{"compound": "CdMnSn", "space_group": "P4/nmm", "method": "MACE-MPA-0 (machine-learned potential)", "remark": "not the ground state", "volume of the conventional unit cell [Å³]": 127.3, "number of atoms in the cell": 6}
{"compound": "α-germanium monoselenide", "method": "r²SCAN+D4", "cell volume V [Å³]": 191.6, "number of formula units Z": 4}
{"compound": "In₄Ga₂Sb₃As₃", "space_group": "P4̄m2", "method": "r2SCAN meta-GGA", "unit cell volume [Å³]": 356.9, "number of formula units Z": 1}
{"compound": "PbCuO₂", "space_group": "P4/mmm", "method": "DFT (PBE)", "unit-cell volume (Z = 1) [Å³]": 56.57}
{"compound": "ScCl₂Br", "space_group": "C2/m", "method": "rev-vdW-DF2", "unit cell volume (16 atoms) [Å³]": 434.1, "volume per atom [Å³]": 27.13}
{"compound": "CaP₂", "space_group": "P2₁/m", "method": "r2SCAN meta-GGA", "conventional cell volume (Z = 2) [Å³]": 121.7}
{"compound": "Sc₄GeTe₄", "space_group": "C2/m", "method": "r²SCAN0", "unit cell volume [Å³]": 484.0, "number of formula units Z": 2}
{"compound": "CuAu-ordered GaSb₀.₅As₀.₅", "space_group": "P4̄m2", "method": "DFT (PBE)", "cell volume V (4 atoms) [Å³]": 107.3}
{"compound": "delafossite silver aluminum oxide", "space_group": "R3̄m", "method": "r2SCAN meta-GGA", "unit cell volume (hexagonal axes, Z = 3) [Å³]": 131.9}
{"compound": "Co4Pd5Ni4", "space_group": "I4/m", "method": "EAM (force field)", "unit cell volume (Z = 2) [Å³]": 330.0}
{"compound": "La2AgIn3", "space_group": "P3m1", "method": "r2SCAN meta-GGA", "unit-cell volume (6 atoms) [Å³]": 167.2}
{"compound": "CrB-type scandium monosilicide", "space_group": "Cmcm", "method": "r2SCAN meta-GGA", "conventional cell volume (8 atoms) [Å³]": 144.6}